{"compound": "BiS3Sb", "space_group": "R3m", "method": "PET-OMat-S+D3(BJ) (machine-learned potential)", "unit cell volume (hexagonal axes) [Å³]": 370.1, "number of formula units Z": 3}
{"compound": "AuNiSn", "space_group": "P4/nmm", "method": "DFT-PBEsol", "unit cell volume (Z = 2) [Å³]": 101.8}
{"compound": "As2BeCs4", "space_group": "R-3m", "method": "BEEF-vdW", "unit cell volume (hexagonal axes, Z = 3) [Å³]": 965.6}
{"compound": "PSbZr2", "space_group": "P6_3/mmc", "method": "DFT-r2SCAN", "unit cell volume [Å³]": 170.4, "number of atoms in the cell": 8}
{"compound": "NiAs", "space_group": "P-6m2", "method": "DFT-r2SCAN", "unit cell volume [Å³]": 85.86, "number of formula units Z": 3}
{"compound": "BaCa4Te5", "space_group": "C2/m", "method": "DFT-PBEsol", "unit cell volume [Å³]": 665.9, "number of formula units Z": 2}
{"compound": "Zr4Ni3PdSn4", "space_group": "P-43m", "method": "PET-OMat-S (machine-learned potential)", "unit cell volume (12 atoms) [Å³]": 239.2, "volume per atom [Å³]": 19.93}
{"compound": "Al3CoNi2Ru2", "space_group": "R3m", "method": "DFT-PBEsol", "unit cell volume (hexagonal axes) [Å³]": 292.4, "number of atoms in the cell": 24}
{"compound": "MgTcF6", "space_group": "R-3", "method": "DFT-PBEsol", "remark": "doubtful: two programs disagree under PBEsol", "unit cell volume (hexagonal axes, 24 atoms) [Å³]": 332.4, "volume per atom [Å³]": 13.85}
{"compound": "Y6NiSi2", "space_group": "P-62m", "method": "DFT-PBEsol", "unit cell volume [Å³]": 212.7, "number of formula units Z": 1, "volume per atom [Å³]": 23.63}
{"compound": "ReSSe", "space_group": "P6_3mc", "method": "PBE+D3(BJ)", "unit cell volume [Å³]": 107.1, "number of atoms in the cell": 6}
{"compound": "FeGeTi", "space_group": "I4/mmm", "method": "DFT-r2SCAN", "unit cell volume (12 atoms) [Å³]": 174.2}